Computed values

| crystal | symmetry | method | remark | result |
|---|---|---|---|---|
| SrCaSnGeSe₄ | P1 | PBEsol | doubtful: it relaxed to a cell whose proportions differ from the given one's by over 8% | volume of the conventional unit cell 643.2 Å³; number of atoms in the cell 24 |
| Nb₃WAl₂C₂ | P3m1 | PBEsol | - | unit cell volume (8 atoms) 111.9 Å³ |
| Hg₄S₃Se | Pm | Stillinger-Weber (force field) | - | unit cell volume 206.6 Å³; number of formula units Z 1 |
| Rh₂Co | P3̄m1 | PBEsol | - | unit cell volume 75.89 Å³; number of atoms in the cell 6 |
| Li₂CdSiS₂Se₂ | Fmm2 | r2SCAN | - | unit cell volume (Z = 4) 707.7 Å³; volume per atom 22.12 Å³ |
| Heusler MnCo₂Si | - | PET-OMat-S (machine-learned potential) | - | unit cell volume (16 atoms) 178.5 Å³ |
| MgBePb₂As₄ | I4̄ | r2SCAN | - | volume of the conventional unit cell (16 atoms) 418.1 Å³ |
| CsMnBr3 | Pm-3m | PBEsol | - | cell volume 148.0 Å³; number of formula units Z 1 |
| Zn₆Te₅Se | P4̄m2 | Stillinger-Weber (force field) | - | unit cell volume (12 atoms) 328.9 Å³ |
| CdBeSSe | Cm | PBEsol | - | unit cell volume 325.7 Å³; number of atoms in the cell 16 |
| Ca₂GaTe₄ | P2₁/m | PBEsol | - | volume of the conventional unit cell (Z = 2) 410.8 Å³ |
| Nb₇Cu | I4/mmm | PET-OMAD-S (machine-learned potential) | - | volume of the unit cell 270.4 Å³; number of formula units Z 2 |
| strontium chromate | Pnma | PET-OMAD-S (machine-learned potential) | - | unit-cell volume (24 atoms) 329.3 Å³ |
| TiZr3Nb2N6 | P-6m2 | HSE06 | - | unit cell volume (12 atoms) 131.1 Å³ |
| wurtz-stannite Cu₂CdSiS₄ | - | r2SCAN | - | unit-cell volume (Z = 2) 305.8 Å³ |
| Ti₄NiAg | P4/mmm | EAM (force field) | - | unit-cell volume (6 atoms) 99.94 Å³ |